First-principles data

V2MoF8 in C2/m, at 300 K | r²SCAN+U | frequency at which the normalised accumulated lattice thermal conductivity reaches 50%: 60 cm^-1 | frequency at which the normalised accumulated lattice thermal conductivity reaches 90%: 208 cm^-1